Simulation summary

| Crystal | Space group | Functional | Remark | Result |
|---|---|---|---|---|
| Y4In2O | No. 11 | MACE-MPA-0 (machine-learned potential) | - | conventional cell volume (Z = 2) 370.7 Å³ |
| HfSn5N8 | No. 216 | PET-OMAD-S (machine-learned potential) | - | cell volume (56 atoms) 738.1 Å³ |
| TaAg | No. 221 | DFT-LDA | - | unit cell volume (2 atoms) 33.64 Å³ |
| Mn3ZrS5 | No. 12 | r2SCAN+rVV10 | - | cell volume V 685.8 Å³; number of formula units Z 4 |
| ScNiP | F-43m | MACE-MPA-0 (machine-learned potential) | - | cell volume (Z = 4) 180.2 Å³ |
| Y2ZrN3 | No. 164 | mBEEF | - | volume of the unit cell (Z = 1) 81.42 Å³; volume per atom 13.57 Å³ |
| Mn2C | I4/mcm | MACE-MPA-0 (machine-learned potential) | - | unit cell volume 98.38 Å³; number of atoms in the cell 12 |
| Co3IrNi | No. 8 | HSE | - | cell volume V (Z = 2) 124.1 Å³ |
| BaSrZr2As4O16 | No. 12 | GGA-PBEsol | - | volume of the conventional unit cell 743.7 Å³; number of atoms in the cell 48 |
| Ag2Ga2S3Se | C2 | HSE | - | unit cell volume 360.8 Å³; number of formula units Z 2 |
| Cu2RhO2F | P21/m | r²SCAN | - | unit-cell volume 147.2 Å³; number of atoms in the cell 12; volume per atom 12.27 Å³ |
| TlRbLa2O4 | No. 187 | MACE-MPA-0 (machine-learned potential) | - | unit cell volume 159.3 Å³; number of formula units Z 1 |
| BeAl2SeS3 | Ima2 | GGA-PBE | - | volume of the unit cell 488.3 Å³; number of atoms in the cell 28; volume per atom 17.44 Å³ |
| Ba4SbTe2F | No. 139 | r²SCAN | - | volume of the conventional unit cell (16 atoms) 654.4 Å³ |
| Mg2OS | No. 59 | HSE | - | cell volume V (Z = 2) 110.6 Å³ |
| Ti6P3Se4S2 | No. 12 | BEEF-vdW | - | unit cell volume (30 atoms) 589.5 Å³; volume per atom 19.65 Å³ |
| Ag2InGaSSe3 | P1 | HSE | - | conventional cell volume 206.2 Å³; number of atoms in the cell 8; volume per atom 25.77 Å³ |
| Pb7Th3Si6O25 | No. 1 | r²SCAN | - | cell volume V (Z = 1) 607.6 Å³ |
| InGaAl4Te6 | No. 8 | HSE06+D3 | - | cell volume (24 atoms) 721.9 Å³; volume per atom 30.08 Å³ |
| Ir2CuAl | P4/mmm | vdW-DF-C09 | - | cell volume V 52.57 Å³; number of formula units Z 1 |
| Ta4Nb5W | P4/mmm | r²SCAN | - | unit cell volume 177.9 Å³; number of formula units Z 1; volume per atom 17.79 Å³ |
| Ga2TeS | No. 123 | SCAN | - | cell volume (4 atoms) 86.25 Å³ |
| Sc2Sn3N4 | No. 156 | r2SCAN+rVV10 | - | unit cell volume (Z = 1) 135.6 Å³; volume per atom 15.07 Å³ |
| LuZnSi | No. 187 | r2SCAN+rVV10 | - | conventional cell volume (3 atoms) 54.60 Å³ |
| Pd4TeSeS6 | No. 1 | rev-vdW-DF2 | doubtful: it relaxed to a cell whose proportions differ from the given one's by over 8% | conventional cell volume (12 atoms) 236.8 Å³ |
| SrCuSn2 | No. 63 | r²SCAN | - | volume of the conventional unit cell (16 atoms) 407.5 Å³ |
| SnNi3 | No. 139 | SevenNet-l3i5 (machine-learned potential) | - | unit-cell volume 207.5 Å³; number of atoms in the cell 16 |
| Cs2AuF4 | No. 139 | SevenNet-l3i5 (machine-learned potential) | - | unit cell volume 313.0 Å³; number of formula units Z 2 |
| Al4As2PSb | Pm | PET-MAD-S 1.6 (machine-learned potential) | - | unit cell volume (8 atoms) 191.0 Å³; volume per atom 23.87 Å³ |
| Sn3MgO4 | No. 38 | DFT-LDA | - | conventional cell volume 267.6 Å³; number of atoms in the cell 16 |
| Tl2U3NpO12 | R-3m | r2SCAN+U | - | unit-cell volume (hexagonal axes) 1086 Å³; number of formula units Z 3; volume per atom 20.11 Å³ |
| AlB3N4 | Pm | r2SCAN+rVV10 | - | unit cell volume (8 atoms) 60.38 Å³ |